Computed values

We ran HSE06 on PbGeTe4 (I422) (remark: doubtful: the cell and its end members may not have kept one structure) and found that its ΔH_mix relative to PbTe2 (I4/mcm) and GeTe2 (I4/mcm) is 32.25 meV atom⁻¹.